First-principles data

formula & space group & case & method & remark & result \\
\hline
Y2Mo4O15 & No. 14 & nitrogen substituting for oxygen, Wyckoff 4e, x = 0.26, y = 0.64, z = 0.38 & HSE06 & further charges may be stable & charge-state transition level (2+/+) referenced to the VBM 2.11 eV; charge-state transition level (2+/+) under the CBM 2.69 eV; charge-state transition level (+/0) referenced to the VBM 2.22 eV; charge-state transition level (+/0) under the CBM 2.58 eV \\
C4H8K2N4NiO10 & No. 14 & (11-1) face, K (out of KHO) termination above O (out of CHON), a half-occupied layer of C2O2, H2O2, ON, KHO, C, CHN (out of CHON), HO (out of KHO) and HO, from the bulk band edges & r2SCAN+U+rVV10 & - & E_vac − E_CBM 2.20 eV \\
LaLuO3 & No. 167 & - & r2SCAN + spin-orbit coupling & - & spin splitting of the valence band 0.00 meV; valence-band spin-splitting strength αv 0.00 eV Å; conduction-band spin splitting Δc 0.00 meV; spin-splitting parameter α of the conduction band 0.00 eV Å \\
Au3TaSeTe3 & R3m & - & GGA-PBEsol & - & electron effective mass 0.31 m₀ \\
Sc4HfN4 & No. 87 & - & r²SCAN & - & maximum ρλ over the transport axes 27.1 ×10⁻¹⁶ Ω m² \\
La6Sn3N2 & No. 139 & - & r²SCAN & - & rigidity modulus 28.6 GPa; E-modulus 73.5 GPa; negative ratio of transverse to axial strain 0.28; density 6.13 g/cm^3; B 56.5 GPa; universal anisotropy index A^U 0.51 \\
SrRh2Ga5 & Immm & - & r²SCAN & - & bare Drude plasma energy 4.94 eV; lowest of the three principal unscreened plasma energies 4.40 eV; first (lowest) plasmon energy 13.57 eV; −Re(ε)/Im(ε) at a wavelength of 633 nm 0.45; solar absorptivity of the opaque material 37 %; VLT (10 nm film) 27 % \\
La2NbO5 & P4/m & - & r²SCAN & - & density 6.01 g/cm^3; energy above the convex hull of competing phases 51 meV atom⁻¹; cohesive energy 6.98 eV per atom; electronic density of states at the Fermi level N(EF) 0.07 per eV per atom \\
NbCo2Rh & No. 123 & - & r²SCAN & - & Im ε_inter at ħω = 3 eV 31; Im ε_inter at ħω = 5 eV 8.8 \\
HfPd9In2 & No. 123 & - & r²SCAN & - & Re εr at 633 nm wavelength 7.0; dielectric loss factor ε″ at 633 nm wavelength 31 \\
Ca5AgZn4 & No. 123 & - & r²SCAN & - & volume-normalised absorption cross-section of a small spherical particle in water over 400–700 nm 36 μm²/μm³; volume-normalised absorption cross-section of a small spherical particle in water over 700–1350 nm 5.1 μm²/μm³ \\
K2LiAlH6 & R-3m & Dy on Li's site & r2SCAN with HSE06 band edges & 4f levels left out & charge-state transition level (2+/+) referenced to the VBM 2.15 eV; charge-state transition level (2+/+) under the CBM 1.54 eV; charge-state transition level (+/0) referenced to the VBM 2.93 eV; charge-state transition level (+/0) under the CBM 0.75 eV \\
Li3Au2In3 & No. 160 & - & a learned potential, quasi-harmonic to first order, on a structure that the potential relaxed and DFT didn't & - & direction-averaged linear CTE at room temperature (MLIP) 22.3 10⁻⁶/K; Grüneisen parameter γ at room temperature (MLIP) 2.08; thermal pressure coefficient αK_T at room temperature (MLIP) 4.57 MPa/K; lattice thermal expansion coefficient (1/a)(da/dT) at room temperature with an ML potential 22.3 10⁻⁶/K; αb (300 K, MLIP) 22.3 10⁻⁶/K; thermal expansion coefficient along the c axis at room temperature from a machine-learned potential 22.4 10⁻⁶/K \\
MgZnTe2 & No. 115 & - & r2SCAN and r2SCAN+rVV10 & - & n (E ⊥ c) 2.512; refractive index nc (E ∥ c) 2.480 \\
ZnBeSi2N4 & Pc & - & MPB, on r2SCAN with the gap of HSE06 & - & minimum wavelength for anomalous GVD in a waveguide 499 nm \\
spinel MgGa2O4 & Fd-3m & holes & r2SCAN + spin-orbit coupling & - & thermoelectric power at room temperature and a carrier density of 1e+18 cm⁻³ 807 μV K⁻¹; thermoelectric power at room temperature and a carrier density of 1e+19 cm⁻³ 609 μV K⁻¹; thermoelectric power at room temperature and a carrier density of 1e+20 cm⁻³ 414 μV K⁻¹; thermoelectric power at room temperature and a carrier density of 1e+21 cm⁻³ 240 μV K⁻¹ \\
Na3Co2AlO6 & C2/m & - & r2SCAN+U & - & magnetic moment per atom 0.00 Bohr magnetons per atom \\
stannite Cu2HgGeS4 & I-42m & +0.5% biaxial strain in the (110) plane & PET-OMAD-S (machine-learned potential) & - & softest optical mode frequency at q = 0 (negative if unstable) 43.08 1/cm \\
YCuSnSe3 & No. 11 & - & HSE06 & - & computed minimum direct energy gap 1.84 eV; bandgap calculated with spin–orbit coupling (SOC) 1.66 eV; computed direct band gap with SOC 1.82 eV \\
yavapaiite-type BaZr(PO4)2 & - & - & r²SCAN & - & number of electrons in occupied 5p states per Ba atom 6.0; barium 5p band centre (filled states only, valence band top at zero) -10.17 eV; number of electrons in occupied 4d states per Zr atom 1.7; zirconium 4d band centre (filled states only, valence band top at zero) -3.93 eV; number of electrons in occupied 3p states per P atom 1.0; phosphorus 3p band centre (filled states only, valence band top at zero) -4.73 eV \\
KNa2BS3 & No. 59 & - & r2SCAN+rVV10 & - & E above hull 34 meV atom⁻¹; cohesive energy 3.80 eV per atom; density 1.91 g/cm^3 \\
Ca2MnTaO6 & No. 2 & - & r2SCAN+U & - & electron effective mass along the c axis 0.50 m₀; conduction-band effective mass along the [1−10] axis 2.6 m₀ \\
Sc5PTe5 & No. 12 & - & r2SCAN+rVV10 & - & single-crystal elastic constant C46 0.4 GPa \\
YPtSiGe & No. 12 & 2:2 superlattice & GGA-PBEsol & - & volume 18.5 Å³ per atom \\
SrMg14FeO16 & Pmmm & - & r2SCAN+U & - & K/μ 1.37; longitudinal wave velocity 8.93 km s⁻¹; transverse elastic wave velocity vt 5.43 km s⁻¹; vm 6.00 km s⁻¹; θD 829 K; minimum lattice thermal conductivity κ_min 2.4 W/(m K) \\
Li2CaAg2As2 & No. 166 & [0001] axis strained uniaxially by +0.75% & r²SCAN & - & volume 18.9 Å³ per atom \\
interface between largely disordered TiZr and a-HfO2, with 4.5 interfacial O atoms per nm² & - & - & r²SCAN & a learned potential made the glass & vacuum work function of the electrode cleaved from the insulator 3.646 eV \\
amorphous Hf86Zr8Al6 oxide & - & - & r2SCAN with HSE06's shift & a learned potential made the glass & computed Tauc-plot optical bandgap 5.417 eV; index of refraction at 633 nm 2.099 \\
YMg4Ag2 & No. 136 & - & r²SCAN & - & volume-normalised absorption cross-section of a small spherical particle in water over 400–700 nm 20 μm²/μm³; volume-normalised absorption cross-section of a small spherical particle in water over 700–1350 nm 3.8 μm²/μm³ \\
orthorhombic CaBi2Ta2O9 & - & - & HSE06 & - & formation energy per atom -2.43 eV per atom \\
rock-salt LiH & - & lithium self-interstitial, under the most favorable growth conditions for the defect & r2SCAN with HSE06 band edges & - & defect formation energy of the +1 charge state for EF at the valence band edge -1.17 eV; defect formation energy of the 0 charge state for EF at the valence band edge 2.78 eV \\
CsTmMnTe3 & Cmcm & - & r2SCAN+rVV10 & 4f levels left out & E above hull 0.0 meV atom⁻¹; density 5.79 g/cm^3; non-4f contribution to the total magnetic moment 0.00 μB per formula unit; DFT+SOC formation energy -1.303 eV per atom \\